Calculated properties

We ran r2SCAN on KIn3S5 [C2/m, no. 12] and found that its E_above_hull is 0.0 meV per atom, its cohesive energy (E_coh) is 3.48 eV atom⁻¹ and its density ρ is 4.15 g/cc.
When Hf3PdCu2Zn3 [P-62m, no. 189] is calculated with PBEsol, the density ρ is 11.40 g/cc, the mean nearest-neighbour distance is 2.620 angstrom, the unit-cell edge length a is 7.150 angstrom and the Pd-site bond length averaged over the 9 nearest neighbours is 2.656 angstrom.